DFT results

MgInTiS<sub>4</sub> in Imma, #74
functional: r2SCAN shifted to the HSE06 gap
long-wavelength refractive index: 2.53
high-frequency dielectric constant: 6.40
refractive index n (λ = 589 nm): 2.90
birefringence Δn at long wavelengths: 0.106
double refraction for 589 nm light: 0.441
direct absorption onset at α = 1 μm⁻¹: 1.82 eV

Bi(SO4)F in C2/m
functional: r2SCAN shifted to the HSE06 gap
long-wavelength refractive index: 1.77
high-frequency dielectric constant: 3.14
refractive index n (λ = 589 nm): 1.80
birefringence Δn at long wavelengths: 0.033
double refraction for 589 nm light: 0.039
constringence: 41

Na3IrF6 in P21/c
functional: r2SCAN shifted to the HSE06 gap
long-wavelength refractive index: 1.49
high-frequency dielectric constant: 2.23
refractive index n (λ = 589 nm): 1.50
birefringence Δn at long wavelengths: 0.004
double refraction for 589 nm light: 0.004
constringence: 70

Rb<sub>4</sub>La<sub>3</sub>PuO<sub>8</sub> in R-3m, #166
functional: r2SCAN shifted to the HSE06 gap
long-wavelength refractive index: 1.88
high-frequency dielectric constant: 3.55
refractive index n (λ = 589 nm): 1.95
birefringence Δn at long wavelengths: 0.108
double refraction for 589 nm light: 0.135
direct absorption onset at α = 1 μm⁻¹: 2.50 eV

Ba2Br3Cl in P-4m2
functional: r2SCAN+rVV10 shifted to the HSE06 gap
long-wavelength refractive index: 1.77
high-frequency dielectric constant: 3.12
refractive index n (λ = 589 nm): 1.80
birefringence Δn at long wavelengths: 0.001
double refraction for 589 nm light: 0.001
constringence: 38

Li2CdGeS4 in Pmn21
functional: r2SCAN shifted to the HSE06 gap
long-wavelength refractive index: 2.16
high-frequency dielectric constant: 4.66
refractive index n (λ = 589 nm): 2.24
birefringence Δn at long wavelengths: 0.021
double refraction for 589 nm light: 0.030
constringence: 18

MoO<sub>3</sub>·H<sub>2</sub>O in P-1, #2
functional: r2SCAN+rVV10 shifted to the HSE06 gap
long-wavelength refractive index: 1.97
high-frequency dielectric constant: 3.90
refractive index n (λ = 589 nm): 2.03
birefringence Δn at long wavelengths: 0.220
double refraction for 589 nm light: 0.239
constringence: 26

monoclinic sodium calcium uranium selenide Na3Ca2USe6 in #12
functional: r2SCAN+rVV10 shifted to the HSE06 gap
long-wavelength refractive index: 2.31
high-frequency dielectric constant: 5.35
refractive index n (λ = 589 nm): 2.50
birefringence Δn at long wavelengths: 0.082
double refraction for 589 nm light: 0.118
direct absorption onset at α = 1 μm⁻¹: 2.71 eV

Mg2GaCr3S8 in R-3m
functional: r2SCAN shifted to the HSE06 gap
long-wavelength refractive index: 2.63
high-frequency dielectric constant: 6.91
refractive index n (λ = 589 nm): 2.89
birefringence Δn at long wavelengths: 0.027
double refraction for 589 nm light: 0.041
direct absorption onset at α = 1 μm⁻¹: 2.68 eV

C12H9ClN2O4 in P-1
functional: r2SCAN+rVV10 shifted to the HSE06 gap
long-wavelength refractive index: 1.96
high-frequency dielectric constant: 3.83
refractive index n (λ = 589 nm): 2.23
birefringence Δn at long wavelengths: 0.809
double refraction for 589 nm light: 1.185
direct absorption onset at α = 1 μm⁻¹: 2.18 eV

CuTa2O6 in C2/m
functional: r2SCAN shifted to the HSE06 gap
long-wavelength refractive index: 2.02
high-frequency dielectric constant: 4.09
refractive index n (λ = 589 nm): 2.06
birefringence Δn at long wavelengths: 0.152
double refraction for 589 nm light: 0.160
constringence: 34

Li<sub>3</sub>Gd(BO<sub>3</sub>)<sub>2</sub> in P2<sub>1</sub>/c, #14
functional: r2SCAN shifted to the HSE06 gap
long-wavelength refractive index: 1.64
high-frequency dielectric constant: 2.69
refractive index n (λ = 589 nm): 1.65
birefringence Δn at long wavelengths: 0.043
double refraction for 589 nm light: 0.045
constringence: 74

Ba<sub>2</sub>ThPoO<sub>6</sub> in R-3, #148
functional: r2SCAN shifted to the HSE06 gap
long-wavelength refractive index: 2.14
high-frequency dielectric constant: 4.59
refractive index n (λ = 589 nm): 2.21
birefringence Δn at long wavelengths: 0.034
double refraction for 589 nm light: 0.032
constringence: 23

BiCuF<sub>6</sub> in C2/m, #12
functional: r2SCAN+rVV10 shifted to the HSE06 gap
long-wavelength refractive index: 1.97
high-frequency dielectric constant: 3.86
refractive index n (λ = 589 nm): 2.11
birefringence Δn at long wavelengths: 0.288
double refraction for 589 nm light: 0.444
constringence: 6.8

manganese silicon nitride in Pna2<sub>1</sub>, #33
functional: r2SCAN shifted to the HSE06 gap
long-wavelength refractive index: 2.22
high-frequency dielectric constant: 4.92
refractive index n (λ = 589 nm): 2.28
birefringence Δn at long wavelengths: 0.019
double refraction for 589 nm light: 0.025
constringence: 27

Ba<sub>7</sub>Bi<sub>4</sub>O in C2/m, #12
functional: r2SCAN+rVV10 shifted to the HSE06 gap
long-wavelength refractive index: 2.87
high-frequency dielectric constant: 8.24
refractive index n (λ = 589 nm): 3.43
birefringence Δn at long wavelengths: 0.070
double refraction for 589 nm light: 0.680
direct absorption onset at α = 1 μm⁻¹: 1.46 eV

zirconium disulphide in I4/m, #87
functional: r2SCAN+rVV10 shifted to the HSE06 gap
long-wavelength refractive index: 2.71
high-frequency dielectric constant: 7.35
refractive index n (λ = 589 nm): 3.26
birefringence Δn at long wavelengths: 0.225
double refraction for 589 nm light: 0.329
direct absorption onset at α = 1 μm⁻¹: 2.09 eV
experiment: ZrS2 (CdI2 type, P-3m1): electronic permittivity = 9.23 (in the basal plane, 298 K, infrared reflectance); ZrS2 (P-3m1): refractive index = 3.14 (at 589 nm, middle principal value)

CsRuAgH6 in Cm
functional: r2SCAN shifted to the HSE06 gap
long-wavelength refractive index: 2.09
high-frequency dielectric constant: 4.39
refractive index n (λ = 589 nm): 2.20
birefringence Δn at long wavelengths: 0.183
double refraction for 589 nm light: 0.279
direct absorption onset at α = 1 μm⁻¹: 3.10 eV

Zn<sub>2</sub>SnSe<sub>4</sub> in I-4, #82
functional: r2SCAN+rVV10 shifted to the HSE06 gap
long-wavelength refractive index: 2.67
high-frequency dielectric constant: 7.11
refractive index n (λ = 589 nm): 3.01
birefringence Δn at long wavelengths: 0.034
double refraction for 589 nm light: 0.129
direct absorption onset at α = 1 μm⁻¹: 1.82 eV

RbAuH in Cmmm, #65
functional: r2SCAN+rVV10 shifted to the HSE06 gap
long-wavelength refractive index: 2.26
high-frequency dielectric constant: 5.11
refractive index n (λ = 589 nm): 2.46
birefringence Δn at long wavelengths: 0.404
double refraction for 589 nm light: 0.588
direct absorption onset at α = 1 μm⁻¹: 1.66 eV

discandium trisulfide in Pnma, #62
functional: r2SCAN shifted to the HSE06 gap
long-wavelength refractive index: 2.76
high-frequency dielectric constant: 7.59
refractive index n (λ = 589 nm): 3.03
birefringence Δn at long wavelengths: 0.106
double refraction for 589 nm light: 0.145
direct absorption onset at α = 1 μm⁻¹: 2.71 eV

SrBiAlS<sub>4</sub> in P2<sub>1</sub>/m, #11
functional: r2SCAN+rVV10 shifted to the HSE06 gap
long-wavelength refractive index: 2.60
high-frequency dielectric constant: 6.77
refractive index n (λ = 589 nm): 2.83
birefringence Δn at long wavelengths: 0.144
double refraction for 589 nm light: 0.123
direct absorption onset at α = 1 μm⁻¹: 2.74 eV

YbP2N4 in Cc
functional: r2SCAN shifted to the HSE06 gap + spin-orbit coupling
long-wavelength refractive index: 2.23
high-frequency dielectric constant: 4.98
refractive index n (λ = 589 nm): 2.41
birefringence Δn at long wavelengths: 0.110
double refraction for 589 nm light: 0.130
direct absorption onset at α = 1 μm⁻¹: 2.56 eV

C15H18N2O4 in P-1
functional: r2SCAN+rVV10 shifted to the HSE06 gap
long-wavelength refractive index: 1.87
high-frequency dielectric constant: 3.48
refractive index n (λ = 589 nm): 2.09
birefringence Δn at long wavelengths: 0.723
double refraction for 589 nm light: 1.184
direct absorption onset at α = 1 μm⁻¹: 2.74 eV